Compound  Case  Functional  Remark  (+1/-2) defect level above the top of the valence band [eV]
cubic scandium oxide  defect pair of a scandium monovacancy and a fluorine atom occupying an oxygen lattice site  PBE0  the host may rearrange around F_O–v_Sc(+1)  1.97